Crystal, Symmetry, Method, Remark, Undoped conductivity σ along lattice vector a divided by scattering time τ at 600 K [×10¹⁸ per Ω m s], Undoped conductivity σ along lattice vector a divided by scattering time τ at 900 K [×10¹⁸ per Ω m s], Intrinsic σ/τ along c at 600 K [×10¹⁸ per Ω m s], Intrinsic σ/τ along c at 900 K [×10¹⁸ per Ω m s]
Ag2BeSnSe4, I-4, r2SCAN + SOC, "The undoped crystal's own electrons and holes change the coefficient by 10 μV/K or more up to 10¹⁸ per cm³ at 900 K, and the second set's often at heavier doping and lower temperature too. Those values hang on the gap, and on giving electrons and holes the same relaxation time. r2SCAN usually makes a gap too narrow. HSE06 gives these bands a gap of 1.39 eV", 0.0012, 0.038, 0.0012, 0.038